DFT results

At the r2SCAN+rVV10 level, germanium monosulfide (100) on barium triselenide (100) shows a work of separation per unit area of 0.352 J/m^2, a shortest interfacial contact distance of 2.93 Å and an interface dipole barrier of 0.256 eV. According to r2SCAN+rVV10, P41212 SiO2(101) on P63/mmc MoS2(0001) has a work of separation per unit area of 0.10 J/m^2, a shortest interfacial contact distance of 1.60 Å and an interface dipole barrier of 0.62 eV. At the r2SCAN+rVV10 level, Fm-3m Cu(100) on Pm-3m KTaO3(100) (remark: this method failed a lab check: work of separation) shows a work of separation per unit area of 0.522 J/m^2. At the r2SCAN+rVV10 level, F-43m BAs(110) on Fm-3m PbTe(100) shows a work of separation per unit area of 0.542 J/m^2, a shortest interfacial contact distance of 2.28 Å and an interface dipole barrier of 0.993 eV.